Computed values

Task: estimate the DD-RSH-CAM result for a lanthanum-for-zinc substitution (La(Zn)) in ZnInGaO4 (indium gallium zinc oxide) [R3m] (remark: further charges may be stable).
Answer: ε(0/+) − Ev 4.44 eV and Ec − ε(0/+) 0.03 eV

Task: estimate the r2SCAN with HSE06 band edges result for molybdenum on the bismuth site (Mo(Bi)) in Cs5BiMo4O16 [C2/c].
Answer: ε(2+/3+) − Ev 1.14 eV, Ec − ε(2+/3+) 3.73 eV, ε(+/2+) − Ev 1.91 eV, Ec − ε(+/2+) 2.96 eV, ε(0/+) − Ev 2.73 eV and Ec − ε(0/+) 2.14 eV